Simulation summary

## MgNiGa4O8 (R3m)
r²SCAN+U results
mean Bader charge (Mg): 1.75 e
mean Bader charge (Ni): 1.31 e
mean Bader charge (Ga): 1.98 e
mean Bader charge (O): -1.37 e